Q: What does HSE06 give for ordered YSb0.2P0.8 (Immm, No. 71)?
A: The cell volume V (20 atoms) is 481.9 Å³.

Q: What does r²SCAN give for CsHgF2 (P4/nmm, No. 129)?
A: The cell volume V is 389.8 Å³, the number of formula units Z is 4 and the volume per atom is 24.36 Å³.